We ran r²SCAN on B19 WIr in Pmma and found that its EFG Vzz (W) is -13.7 ×10²¹ V/m² and its electric field gradient asymmetry η at the tungsten nucleus is 0.45.

We ran r²SCAN on InSnF5 in Immm and found that its EFG Vzz (In) is -4.93 ×10²¹ V/m², its electric field gradient asymmetry η at the indium nucleus is 0.75, its unsigned quadrupole coupling constant (QCC) of In is 92.1 MHz, its highest-frequency In NQR line is 14.6 MHz, its EFG Vzz (Sn) is 8.97 ×10²¹ V/m² and its electric field gradient asymmetry η at the tin nucleus is 0.97.

We ran r²SCAN on Ti3Bi in Cmcm and found that its EFG Vzz (Bi) is 5.89 ×10²¹ V/m², its electric field gradient asymmetry η at the bismuth nucleus is 0.32, its unsigned quadrupole coupling constant (QCC) of Bi is 60.1 MHz and its highest-frequency Bi NQR line is 9.93 MHz.

When Sc4ZnGaAl2 in R-3m is calculated with r²SCAN, the EFG Vzz (Zn) is 0.15 ×10²¹ V/m², the electric field gradient asymmetry η at the zinc nucleus is 0.00, the unsigned quadrupole coupling constant (QCC) of Zn is 0.453 MHz, the highest-frequency Zn NQR line is 0.136 MHz, the EFG Vzz (Ga) is -0.24 ×10²¹ V/m² and the electric field gradient asymmetry η at the gallium nucleus is 0.00.